First-principles data

Calculations on PtSiS in P213 (temperature: 300) with Boltzmann equation in r2SCAN+rVV10 yield an average lattice thermal conductivity at 300 K (r2SCAN+rVV10) of 45.0 W/(m K), a smallest principal value of the lattice thermal conductivity tensor at 300 K from the Boltzmann transport equation with r²SCAN of 45.03 W/(m K), a κL,max/κL,min at 300 K (r2SCAN, BTE) of 1.00, a mean phonon Γ/ω at 300 K (r2SCAN BTE) of 0.20 % and a Wigner coherence term as a fraction of the total lattice thermal conductivity at 300 K (r2SCAN, Boltzmann transport) of 0.00 %.

With r2SCAN+rVV10, we obtain for C11H11BrN2O2 in P21 a m* of holes at 4° from the c-axis of 4.3 m_0, an effective hole mass parallel to b of 8.2 m_0 and a hole effective mass mh* at 4° from the (100) normal of 12 m_0.

Calculations on Cs2FeMoS4 in Fddd with r2SCAN+rVV10 yield an electron effective mass along the b axis of 1.4 m_0, an effective electron mass in the a direction of 1.6 m_0 and an electron effective mass along [001] of 17 m_0.

Calculations on monoclinic ordered HfZrMn3In0.5Ga0.5 in P2, no. 3 with r²SCAN yield a shear modulus of 79 GPa and an elastic modulus of 186 GPa.